Simulation summary

VFe₅Al₄ (space group #123) / r²SCAN / N(E_F) 0.30 per eV per atom
Sr3PbS4 (space group P4/mmm) / PET-OMat-S+D3(BJ) (machine-learned potential) / minimum optical phonon frequency ω_min at the Γ point (imaginary modes negative) 43.74 cm-1